Q: What does DFT-r2SCAN give for In2S [P31m]?
A: The conventional cell volume is 230.7 Å³ and the number of atoms in the cell is 9.

Q: What does r2SCAN+U give for Ni2O(AsO4) [C2/c]?
A: The unit-cell volume (32 atoms) is 354.6 Å³.

Task: estimate the DFT-PBEsol result for Hg3Be2Te5 [#166].
Answer: cell volume (hexagonal axes, 30 atoms) 712.7 Å³

Q: What does PET-OMat-S (machine-learned potential) give for Mg2CaSn2S5 [#139]?
A: The volume of the conventional unit cell (Z = 2) is 444.4 Å³.

Q: What does CHGNet 0.3.0 (machine-learned potential) give for cubic rubidium sulphide?
A: The unit cell volume is 477.8 Å³ and the number of formula units Z is 4.

Q: What does DFT-r2SCAN give for AlBAsSb [#160]?
A: The unit-cell volume (hexagonal axes) is 255.2 Å³, the number of atoms in the cell is 12 and the volume per atom is 21.27 Å³.

Q: What does DFT-PBEsol give for WNi4 [#12]?
A: The unit cell volume (10 atoms) is 117.5 Å³.

Q: What does r2SCANh give for Ag2ZnSnSeS3 [Cm]?
A: The unit cell volume (16 atoms) is 378.6 Å³.

Task: estimate the r2SCAN+U result for CaLaMnSbO6 [Pc].
Answer: volume of the unit cell (Z = 2) 257.4 Å³

Task: estimate the EAM (force field) result for ZrAg4 [#12].
Answer: cell volume V 182.6 Å³, number of formula units Z 2 and volume per atom 18.26 Å³

Task: estimate the DFT-HSE06 result for hexagonal barium titanium oxide [#194].
Answer: conventional cell volume 392.4 Å³ and number of formula units Z 6

Q: What does DFT-HSE06 give for CuSnBi [P63mc] (remark: doubtful: the cell's symmetry or starting geometry may have kept it from a lower structure)?
A: The volume of the conventional unit cell is 150.1 Å³ and the number of formula units Z is 2.

Q: What does r2SCAN+rVV10 give for Mg2Fe2Se5 [#11]?
A: The cell volume V is 803.9 Å³ and the number of atoms in the cell is 36.

Q: What does DFT-PBEsol give for ZrPd7Pt [Imm2]?
A: The cell volume is 271.2 Å³, the number of atoms in the cell is 18 and the volume per atom is 15.07 Å³.

Task: estimate the DFT-r2SCAN result for BaAsF [#63].
Answer: conventional cell volume 289.4 Å³ and number of atoms in the cell 12

Task: estimate the MACE-MPA-0 (machine-learned potential) result for FePd4CoPt3 [#8].
Answer: volume of the conventional unit cell (Z = 2) 265.9 Å³

Task: estimate the SevenNet-0 (machine-learned potential) result for Pb3Ge2Sn [#119].
Answer: volume of the unit cell (12 atoms) 426.1 Å³ and volume per atom 35.51 Å³

Task: estimate the DFT-HSE06 result for chalcopyrite ZGP [#122].
Answer: cell volume V (16 atoms) 321.8 Å³

Task: estimate the DFT (LDA) result for InSbSe2 [#166].
Answer: volume of the unit cell (hexagonal axes, 12 atoms) 302.0 Å³

Task: estimate the DFT-r2SCAN result for calcium selenate [#215].
Answer: unit-cell volume (6 atoms) 88.98 Å³

Q: What does DFT-PBE give for Pb2FeI6 [#225]?
A: The unit cell volume is 1224 Å³ and the number of formula units Z is 4.

Task: estimate the DFT-r2SCAN result for Pd2B [#58].
Answer: volume of the unit cell 76.14 Å³ and number of formula units Z 2

Task: estimate the DFT-r2SCAN result for CoPd5Pb2Bi2Se4 [#10].
Answer: cell volume V (14 atoms) 298.8 Å³ and volume per atom 21.34 Å³

Q: What does DFT-PBE give for InGa3PSb3 [R3m]?
A: The volume of the unit cell (hexagonal axes) is 693.0 Å³ and the number of formula units Z is 3.

Q: What does DFT-r2SCAN give for Na3VO8 [I-42m]?
A: The cell volume (24 atoms) is 275.1 Å³.

Task: estimate the SevenNet-0 (machine-learned potential) result for MgTe [F-43m].
Answer: volume of the unit cell (Z = 4) 276.0 Å³ and volume per atom 34.51 Å³

Q: What does DFT-r2SCAN give for Ti2Ge3Si [#5]?
A: The unit-cell volume is 184.3 Å³, the number of atoms in the cell is 12 and the volume per atom is 15.36 Å³.

Q: What does DFT (LDA) give for beryllium dichloride [#164]?
A: The cell volume V (3 atoms) is 49.38 Å³.

Task: estimate the PET-OMat-S (machine-learned potential) result for Ta3RuCd2 [#123].
Answer: volume of the unit cell (6 atoms) 109.0 Å³

Task: estimate the DFT-PBEsol result for Ru2Ni2Cu [#12].
Answer: conventional cell volume (Z = 2) 118.9 Å³

Q: What does DFT-r2SCAN give for BaSrZr2O6 [#123]?
A: The cell volume V (10 atoms) is 145.6 Å³.

Task: estimate the DFT-r2SCAN result for trinickel diarsenide [#72].
Answer: cell volume 264.0 Å³ and number of atoms in the cell 20